First-principles data

Crystal; Symmetry; System; Method; Remark; Result
Ga2LaMgZn2; No. 164; -; DFT (r2SCAN); -; "Mg quadrupolar coupling magnitude 1.69 MHz; highest-frequency Mg NQR line 0.506 MHz; main component Vzz of the EFG tensor at Zn 4.84 ×10²¹ V/m²; EFG asymmetry (Zn) 0.00; Zn quadrupolar coupling magnitude 14.3 MHz; highest-frequency Zn NQR line 4.28 MHz"
cubic YMg (100)/orthorhombic SrBi2Ta2O9 (100) junction; -; -; r2SCAN+rVV10; this method failed a lab check: work of separation; work of separation (WoS) 5.23 J/m²
BaNi2P4; I4/mmm; -; DFT (r2SCAN); -; "main component Vzz of the EFG tensor at Ba -6.51 ×10²¹ V/m²; EFG asymmetry (Ba) 0.00; Ba quadrupolar coupling magnitude 37.1 MHz; highest-frequency Ba NQR line 18.6 MHz; main component Vzz of the EFG tensor at Ni -0.09 ×10²¹ V/m²; EFG asymmetry (Ni) 0.00"
BaAg2Sn2; I4/mmm; 119Sn Mössbauer spectrum; DFT (r2SCAN); -; "Sn Mössbauer isomer shift with respect to CaSnO3 or SnO2 2.01 mm/s; tin quadrupole splitting Δ -0.76 mm/s; main component Vzz of the EFG tensor at Sn 9.18 ×10²¹ V/m²; EFG asymmetry (Sn) 0.00"
GaHfV; No. 74; -; DFT (r2SCAN); -; "distance between nearest vanadium atoms 2.58 Å; distance between the nearest vanadium and gallium atoms 2.62 Å; distance between the nearest hafnium and vanadium atoms 3.01 Å"
AcS; No. 225; -; r2SCAN+rVV10; -; "unscreened intraband plasma energy 6.14 eV; ħω of the lowest plasmon 2.79 eV; interband transition threshold 0.46 eV; spectral width of the transmission window above the plasmon 1.44 eV; −ε′/ε″ (633 nm) 3.2; percentage of solar radiation absorbed by an opaque slab 27 %"
V2FeRuSb2; Pm; -; DFT (r2SCAN); metallic, and in good metals electrons carry most of the heat; "ratio of bulk modulus to shear modulus 2.25; longitudinal sound velocity vL 4.81 km s⁻¹; shear wave velocity 2.54 km s⁻¹; average sound speed v_avg 2.84 km s⁻¹; Debye temperature (ΘD) 327 K; theoretical minimum κL 0.82 W m-1 K-1"
InNb2S4; No. 44; -; DFT (r2SCAN); -; "free-carrier plasma frequency 2.24 eV; root mean square (RMS) electron velocity on the Fermi surface 3.47 ×10⁵ m/s; bulk resistivity × electron mean free path 34.9 ×10⁻¹⁶ Ω m²; smallest principal plasma frequency 0.32 eV; ħω_p (max) 2.88 eV; electrical resistivity times electron mean free path (ρ·λ) for transport along the best axis 21.2 ×10⁻¹⁶ Ω m²"
Al2TaTi; No. 65; -; DFT (r2SCAN); -; "lowest optical-branch frequency at the BZ center (negative for an imaginary mode) 130.9 cm^-1; electron-phonon mass enhancement parameter λ 0.436; electron mean free path at room temperature 7.419 nm"
La4SnBiTe2; P2/m; -; r2SCAN+rVV10; -; "n(La 5d) per atom summed over filled states 2.0; La 5d-band center vs. EF (occupied states) -2.53 eV; n(La 4f) per atom summed over filled states 0.2; La 4f-band center vs. EF (occupied states) -1.84 eV; n(Sn 5s) per atom summed over filled states 1.4; Sn 5s-band center vs. EF (occupied states) -6.85 eV"
GeNb2Si2TaTi3; No. 44; -; PET-OMAD-S (machine-learned potential); -; "vt (polycrystal) 3.210 km s⁻¹; θD from elastic constants 425.9 K"
TlAg2CrF8; P2/m; -; r2SCAN+U; -; "hole effective mass along [101] 5.1 m_e; hole mass along the b-axis 11 m_e"
ordered Hf0.5Zr0.5S2; No. 10; -; SevenNet-0+D3(BJ) (machine-learned potential); -; lowest optical-branch frequency at the BZ center (negative for an imaginary mode) 28.11 cm^-1
Rh3Y4; No. 166; -; DFT (r2SCAN); -; "elastic stiffness constant C11 135 GPa; elastic stiffness constant C12 65.8 GPa; elastic stiffness constant C13 76.1 GPa; elastic stiffness constant C33 112 GPa; elastic stiffness constant C44 51.7 GPa; elastic stiffness constant C14 20.9 GPa"
CeAsS; Pnma; -; DFT (r2SCAN); -; "S quadrupolar coupling magnitude 2.68 MHz; highest-frequency S NQR line 1.37 MHz"
Rb2KAlAs2; Ibam; -; r2SCAN+rVV10 shifted to the HSE06 gap; -; "calculated absorption onset relative to the band gap 0.47 eV; direct optical absorption onset E_onset at 10 μm⁻¹ 2.43 eV; direct optical absorption coefficient α at λ = 589 nm 5.2 per μm; ideal solar cell efficiency for a 0.5 μm thick absorber with direct absorption only 18.8 %"
Ag5Ca6Ga; No. 65; -; DFT (r2SCAN); -; "400–700 nm absorption cross section per volume of a sphere in water in the small-particle limit 44 μm²/μm³; 700–1350 nm absorption cross section per volume of a sphere in water in the small-particle limit 5.4 μm²/μm³"
MoNi4V; No. 12; -; DFT (r2SCAN); -; DOS(EF) 0.70 per eV per atom
(0 0 1) Ir5Rh4 surface; No. 139; film 5.7 angstroms in thickness; hybrid DFT (HSE06); -; workfunction 5.19 eV
BeS4Zn3; No. 160; -; B3LYP; -; calculated electronic band gap 3.86 eV
CaPb2Te3; Immm; +1% uniaxial strain along [010]; TASK; doubtful; electron band mass 0.19 m_e
Se5Ta; No. 63; ε_biax = +1% in the (100) plane; HSE06+D3(BJ); -; "density of states within about 0.4 eV of the Fermi energy 0.246 states/eV per atom; strain-induced change in total energy 1.108 meV atom⁻¹; average in-plane stress (σxx + σyy)/2 (tensile > 0) 0.736 GPa"
ordered CdGeAs1.5P0.5; No. 5; O dopant on a P site (O_P); r2SCAN+rVV10 with HSE06 band edges; -; "ZPL (e⁻ capture at q = 0) 0.51 eV; relaxation energy for electron capture in charge state 0 0.66 eV; average phonon energy for electron capture in charge state 0 7 meV; lower bound on the electron–phonon coupling strength (Huang–Rhys S) for electron capture at defect charge 0 93.2; classical ΔEb for nonradiative electron capture at charge 0 0.01 eV"
tetragonal BaCu2S2; -; holes; r2SCAN + SOC; The undoped crystal's own electrons and holes change the coefficient by 10 μV/K or more up to 10¹⁸ per cm³ at 600 K and up to 10¹⁹ at 900 K, and the second set's often at heavier doping and lower temperature too. Those values, of which some even have their sign reversed, hang on the gap, and on giving electrons and holes the same relaxation time. r2SCAN usually makes a gap too narrow. HSE06 gives these bands a gap of 1.45 eV; "thermopower at 900 K for a doping level of 1e+18 cm⁻³ -235 μV/K; thermopower at 900 K for a doping level of 1e+19 cm⁻³ 336 μV/K; thermopower at 900 K for a doping level of 1e+20 cm⁻³ 425 μV/K; thermopower at 900 K for a doping level of 1e+21 cm⁻³ 233 μV/K"